Within r²SCAN, Na5AcO4 (C2/m) is found to have an energy above hull of 63 meV/atom, a cohesive energy of 3.90 eV/atom, a density of 4.60 g/cm³ and a formation energy with spin-orbit coupling of -1.869 eV/atom.